Computed values

| compound | space group | functional | result |
|---|---|---|---|
| monoclinic NiSnSr | C2/m | DFT-r2SCAN | mean Bader atomic volume of strontium 20.8 Å^3; mean Bader atomic volume of nickel 20.0 Å^3; mean Bader atomic volume of tin 34.6 Å^3 |
| tetragonal Al4Ga3InSr2 | P-4m2 | DFT-r2SCAN | mean Bader atomic volume of strontium 19.8 Å^3; mean Bader atomic volume of indium 29.6 Å^3; mean Bader atomic volume of gallium 29.8 Å^3; mean Bader atomic volume of aluminum 15.8 Å^3 |
| monoclinic AuBa12Pd5 | C2/m | r2SCAN+rVV10 | mean Bader atomic volume of barium 46.5 Å^3; mean Bader atomic volume of palladium 42.9 Å^3; mean Bader atomic volume of gold 47.3 Å^3 |
| Ca2Ni6SiP | R-3m | DFT-r2SCAN | mean Bader atomic volume of calcium 13.9 Å^3; mean Bader atomic volume of nickel 15.4 Å^3; mean Bader atomic volume of silicon 15.7 Å^3; mean Bader atomic volume of phosphorus 16.5 Å^3 |
| triclinic B4Ir4Pd | P-1 | DFT-r2SCAN | mean Bader atomic volume of iridium 17.4 Å^3; mean Bader atomic volume of palladium 18.9 Å^3; mean Bader atomic volume of boron 6.6 Å^3 |
| monoclinic CeI6Na3 | C2 | r2SCAN+U | mean Bader atomic volume of sodium 10.5 Å^3; mean Bader atomic volume of cerium 22.4 Å^3; mean Bader atomic volume of iodine 57.2 Å^3 |
| Nb7Au | P4/mmm | DFT-r2SCAN | mean Bader atomic volume of niobium 17.2 Å^3; mean Bader atomic volume of gold 23.0 Å^3 |
| tetragonal AgF4Pd | I4/mcm | DFT-r2SCAN | mean Bader atomic volume of silver 16.7 Å^3; mean Bader atomic volume of palladium 13.8 Å^3; mean Bader atomic volume of fluorine 12.5 Å^3 |
| monoclinic Hg3I8Rb2 | Cm | r2SCAN+rVV10 | mean Bader atomic volume of rubidium 30.3 Å^3; mean Bader atomic volume of mercury 27.7 Å^3; mean Bader atomic volume of iodine 49.9 Å^3 |
| monoclinic C4H17B11 | P2_1/m | r2SCAN+rVV10 | mean Bader atomic volume of carbon 9.6 Å^3; mean Bader atomic volume of hydrogen 9.5 Å^3; mean Bader atomic volume of boron 6.1 Å^3 |
| tetragonal B2Co2Sr | I4/mmm | DFT-r2SCAN | mean Bader atomic volume of strontium 18.0 Å^3; mean Bader atomic volume of cobalt 12.3 Å^3; mean Bader atomic volume of boron 12.8 Å^3 |
| monoclinic CNiV3 | P2_1/m | DFT-r2SCAN | mean Bader atomic volume of vanadium 10.6 Å^3; mean Bader atomic volume of nickel 14.4 Å^3; mean Bader atomic volume of carbon 10.5 Å^3 |
| orthorhombic CoPTe | Pmn2_1 | DFT-r2SCAN | mean Bader atomic volume of cobalt 11.2 Å^3; mean Bader atomic volume of phosphorus 17.6 Å^3; mean Bader atomic volume of tellurium 22.4 Å^3 |
| orthorhombic BaDy2MnO5 | Pnma | r2SCAN+U | mean Bader atomic volume of barium 23.2 Å^3; mean Bader atomic volume of dysprosium 13.1 Å^3; mean Bader atomic volume of manganese 10.1 Å^3; mean Bader atomic volume of oxygen 13.5 Å^3 |
| monoclinic Li3NaPa2S6 | C2/m | DFT-r2SCAN | mean Bader atomic volume of sodium 8.7 Å^3; mean Bader atomic volume of lithium 4.0 Å^3; mean Bader atomic volume of protactinium 19.8 Å^3; mean Bader atomic volume of sulfur 31.5 Å^3 |
| monoclinic AtLaO2Sr | P2_1/m | r2SCAN+rVV10 | mean Bader atomic volume of strontium 19.0 Å^3; mean Bader atomic volume of lanthanum 22.0 Å^3; mean Bader atomic volume of oxygen 17.1 Å^3; mean Bader atomic volume of astatine 56.9 Å^3 |
| hexagonal IrSc3Te2Zr3 | P-62m | DFT-r2SCAN | mean Bader atomic volume of scandium 13.4 Å^3; mean Bader atomic volume of zirconium 19.3 Å^3; mean Bader atomic volume of iridium 32.1 Å^3; mean Bader atomic volume of tellurium 34.4 Å^3 |
| Ca2PdZn3Al4 | P-4m2 | DFT-r2SCAN | mean Bader atomic volume of calcium 14.3 Å^3; mean Bader atomic volume of palladium 28.2 Å^3; mean Bader atomic volume of zinc 25.3 Å^3; mean Bader atomic volume of aluminum 14.5 Å^3 |
| orthorhombic ClMnS2Sb | Pnma | r2SCAN+rVV10 | mean Bader atomic volume of manganese 11.4 Å^3; mean Bader atomic volume of antimony 21.3 Å^3; mean Bader atomic volume of sulfur 24.7 Å^3; mean Bader atomic volume of chlorine 26.7 Å^3 |
| Ca2FeIrO6 double perovskite | - | r2SCAN+U | mean Bader atomic volume of calcium 11.2 Å^3; mean Bader atomic volume of iron 7.4 Å^3; mean Bader atomic volume of iridium 11.1 Å^3; mean Bader atomic volume of oxygen 12.1 Å^3 |
| monoclinic Bi4Sr3Zn2 | C2/m | r2SCAN+rVV10 | mean Bader atomic volume of strontium 20.8 Å^3; mean Bader atomic volume of zinc 20.1 Å^3; mean Bader atomic volume of bismuth 44.6 Å^3 |
| triclinic C8H10O4 | P-1 | r2SCAN+rVV10 | mean Bader atomic volume of carbon 8.9 Å^3; mean Bader atomic volume of hydrogen 6.0 Å^3; mean Bader atomic volume of oxygen 15.5 Å^3 |
| hexagonal Ca10F2O24P3V3 | P-6 | DFT-r2SCAN | mean Bader atomic volume of calcium 11.9 Å^3; mean Bader atomic volume of vanadium 7.3 Å^3; mean Bader atomic volume of phosphorus 2.8 Å^3; mean Bader atomic volume of oxygen 15.1 Å^3; mean Bader atomic volume of fluorine 17.8 Å^3 |
| triclinic Mn2V13 | P-1 | DFT-r2SCAN | mean Bader atomic volume of vanadium 12.5 Å^3; mean Bader atomic volume of manganese 15.3 Å^3 |